Crystal & Space group & Functional & Result \\
\hline
Er2CuGe4O12 & P-1, No. 2 & r²SCAN+U & electric field gradient Vzz at Cu -15.2 ×10²¹ V/m²; EFG asymmetry parameter η at the Cu site 0.01; absolute value of the nuclear quadrupole coupling constant of copper 81.1 MHz; position of the highest-frequency peak in the copper NQR spectrum 40.6 MHz \\
HfZrTiZn & P4mm & r²SCAN & formation energy from the elements -0.11 eV/atom \\